Calculated properties

CoAg7 in Fmmm by r2SCAN+rVV10 → cell volume V 524.6 Å³, number of formula units Z 4
monoclinic AuPbCl3 (gold lead chloride) in No. 6 by r²SCAN → cell volume V (5 atoms) 162.3 Å³
rhombohedral AuPb2O2I in No. 166 by MACE-MPA-0 (machine-learned potential) → cell volume V (hexagonal axes, Z = 3) 461.3 Å³
orthorhombic K2TiAs2 (potassium titanium arsenide) in No. 72 by r2SCAN+rVV10 → cell volume V 614.2 Å³, number of atoms in the cell 20
hexagonal PtSTe in No. 187 by PBE+D3(BJ) → cell volume V 123.5 Å³, number of formula units Z 2
monoclinic HfTi3N4 (hafnium titanium nitride) in No. 12 by GFN1-xTB (tight binding) → cell volume V (16 atoms) 149.6 Å³, volume per atom 9.350 Å³
tetragonal Li-Pb-In compound Li2PbIn in No. 139 by GGA-PBE → cell volume V (Z = 8) 681.9 Å³, volume per atom 21.31 Å³
In4PAs3 in Cm by GGA-PBE → cell volume V 460.5 Å³, number of atoms in the cell 16